Q: What does r²SCAN+U give for Cs2MnO4 (P-1)?
A: The calculated least direct gap is 0.52 eV.

Q: What does HSE give for Ga4SnTe4Se (R3m)?
A: The calculated least direct gap is 0.79 eV.

Task: estimate the HSE result for Na2ZrSe3 (C2/m).
Answer: calculated least direct gap 2.31 eV and density 4.31 g/cm³

Q: What does r²SCAN give for Na2Mn2Si2O7 (C2)?
A: The calculated least direct gap is 2.48 eV.

Task: estimate the HSE result for RbKTe₂ (P6̄m2, no. 187).
Answer: calculated least direct gap 1.59 eV

Task: estimate the r²SCAN+U result for LiVF3 (Cmc21).
Answer: calculated least direct gap 3.10 eV

Task: estimate the HSE result for PbGeTe₂ (Cm, no. 8).
Answer: calculated least direct gap 1.15 eV

Task: estimate the HSE result for PbPdF4 (I4/mcm).
Answer: calculated least direct gap 3.39 eV

Task: estimate the HSE result for KAcMo₂O₈ (P3̄m1, no. 164).
Answer: calculated least direct gap 6.09 eV and density 3.89 g/cm³

Q: What does HSE give for K₂Li₂GeS₄ (C222, no. 21)?
A: The calculated least direct gap is 3.45 eV, the density is 2.37 g/cm³ and the energy above competing phases is 28 meV/atom.

Task: estimate the HSE result for TiBrF₃ (P4/mmm, no. 123).
Answer: calculated least direct gap 1.04 eV

Task: estimate the HSE result for Li₄CdP₂ (Pmm2, no. 25).
Answer: calculated least direct gap 2.01 eV